Calculated properties

r2SCAN shifted to the HSE06 gap gives LaZn₃As₃ [Ama2, orthorhombic] a long-wavelength refractive index of 3.51, a high-frequency dielectric constant ε_∞ of 12.3, a n(589 nm) of 4.55, a double refraction at long wavelengths of 0.030, an optical birefringence at 589 nm of 0.424 and a photon energy hν at the 1 per micron onset of direct absorption of 1.52 eV.
r2SCAN shifted to the HSE06 gap predicts that fersmite (CaNb₂O₆) has a long-wavelength refractive index of 2.10, a high-frequency dielectric constant ε_∞ of 4.39, a n(589 nm) of 2.15, a double refraction at long wavelengths of 0.069, an optical birefringence at 589 nm of 0.076 and a V_d of 31. Experimentally, it has a refractive index of 2.07 (fersmite, at 589 nm, least principal value, natural mineral, about 6 wt% rare-earth oxides and 2 wt% TiO2).
r2SCAN shifted to the HSE06 gap predicts that ordered KSr₀.₅Ca₀.₅F₃ [P2₁/c, monoclinic] has a long-wavelength refractive index of 1.41, a high-frequency dielectric constant ε_∞ of 1.98, a n(589 nm) of 1.41, a double refraction at long wavelengths of 0.003, an optical birefringence at 589 nm of 0.003 and a V_d of 100.
r2SCAN shifted to the HSE06 gap predicts that K₂RhF₆ [P3̄m1, trigonal] has a long-wavelength refractive index of 1.63, a high-frequency dielectric constant ε_∞ of 2.66, a n(589 nm) of 1.70, a double refraction at long wavelengths of 0.046, an optical birefringence at 589 nm of 0.101 and a photon energy hν at the 1 per micron onset of direct absorption of 2.36 eV.
r2SCAN+rVV10 shifted to the HSE06 gap predicts that Bi₂ZnS₄ [Fd3̄m, cubic] has a long-wavelength refractive index of 3.07, a high-frequency dielectric constant ε_∞ of 9.42, a n(589 nm) of 3.51, a photon energy hν at the 1 per micron onset of direct absorption of 2.24 eV, a theoretical absorption edge offset above E_g of 1.28 eV and a photon energy hν at the 10 per micron onset of direct absorption of 2.75 eV.
r2SCAN shifted to the HSE06 gap gives ordered AgSn₀.₅Si₀.₅S₂ [Pmn2₁, orthorhombic] a long-wavelength refractive index of 2.61, a high-frequency dielectric constant ε_∞ of 6.80, a n(589 nm) of 2.83, a double refraction at long wavelengths of 0.308, an optical birefringence at 589 nm of 0.443 and a photon energy hν at the 1 per micron onset of direct absorption of 2.95 eV.
r2SCAN+U shifted to the HSE06 gap gives AcNiOsO₆ [P312, trigonal] a long-wavelength refractive index of 2.65, a high-frequency dielectric constant ε_∞ of 7.02, a n(589 nm) of 2.81, a double refraction at long wavelengths of 0.237, an optical birefringence at 589 nm of 0.206 and a photon energy hν at the 1 per micron onset of direct absorption of 1.42 eV.
r2SCAN shifted to the HSE06 gap predicts that BaLaGaO₄ [P2₁/m, monoclinic] has a long-wavelength refractive index of 1.87, a high-frequency dielectric constant ε_∞ of 3.51, a n(589 nm) of 1.91, a double refraction at long wavelengths of 0.073, an optical birefringence at 589 nm of 0.076 and a V_d of 40.
r2SCAN+U shifted to the HSE06 gap gives MgFeVO4 [P41] a long-wavelength refractive index of 2.17, a high-frequency dielectric constant ε_∞ of 4.71, a n(589 nm) of 2.65, a double refraction at long wavelengths of 0.036, an optical birefringence at 589 nm of 0.091 and a photon energy hν at the 1 per micron onset of direct absorption of 2.06 eV.
r2SCAN+U shifted to the HSE06 gap gives CrTa₃(PO₄)₆ [R3, rhombohedral] a long-wavelength refractive index of 1.72, a high-frequency dielectric constant ε_∞ of 2.95, a n(589 nm) of 1.75, a double refraction at long wavelengths of 0.008, an optical birefringence at 589 nm of 0.009 and a V_d of 37.
r2SCAN shifted to the HSE06 gap gives K₄In₃RuO₈ [R3̄m, rhombohedral] a long-wavelength refractive index of 1.95, a high-frequency dielectric constant ε_∞ of 3.80, a n(589 nm) of 2.02, a double refraction at long wavelengths of 0.139, an optical birefringence at 589 nm of 0.205 and a photon energy hν at the 1 per micron onset of direct absorption of 2.26 eV.
r2SCAN shifted to the HSE06 gap gives Ca4PbS5 [C2/m] a long-wavelength refractive index of 2.32, a high-frequency dielectric constant ε_∞ of 5.40, a n(589 nm) of 2.44, a double refraction at long wavelengths of 0.017, an optical birefringence at 589 nm of 0.020 and a V_d of 16.
r2SCAN shifted to the HSE06 gap+SOC gives Sr₂BiSbS₅ [Cmc2₁, orthorhombic] a long-wavelength refractive index of 3.19, a high-frequency dielectric constant ε_∞ of 10.2, a n(589 nm) of 3.41, a double refraction at long wavelengths of 0.309, an optical birefringence at 589 nm of 0.589 and a photon energy hν at the 1 per micron onset of direct absorption of 1.08 eV.
r2SCAN+rVV10 shifted to the HSE06 gap gives Rb₂RaBr₄ [I4̄2d, tetragonal] a long-wavelength refractive index of 1.75, a high-frequency dielectric constant ε_∞ of 3.07, a n(589 nm) of 1.78, a double refraction at long wavelengths of 0.005, an optical birefringence at 589 nm of 0.006 and a V_d of 36.
r2SCAN+rVV10 shifted to the HSE06 gap gives Sr₃Br₅Cl [P2/m, monoclinic] a long-wavelength refractive index of 1.70, a high-frequency dielectric constant ε_∞ of 2.88, a n(589 nm) of 1.73, a double refraction at long wavelengths of 0.028, an optical birefringence at 589 nm of 0.029 and a V_d of 37.
r2SCAN+U+rVV10 shifted to the HSE06 gap gives LiTlMoBr6 [P-3] a long-wavelength refractive index of 2.52, a high-frequency dielectric constant ε_∞ of 6.36, a n(589 nm) of 2.30, a double refraction at long wavelengths of 0.154, an optical birefringence at 589 nm of 0.358 and a photon energy hν at the 1 per micron onset of direct absorption of 0.94 eV.